Computed values

Ba4Ta3O8N2 (I4/mmm) by r²SCAN → magnetic moment 0.00 μB/formula unit
HfCrAl6 (P4/mmm) by PBEsol (remark: other calculations of this phase find no net moment) → magnetic moment 1.65 μB/formula unit